Calculated properties

At the r2SCAN+rVV10 and r2SCAN level, Bi2OSF2 in Pmc21 shows a ⟨ε∞⟩ of 5.89.
At the r²SCAN level, Al3BN4 in Cm shows a ⟨ε∞⟩ of 4.46.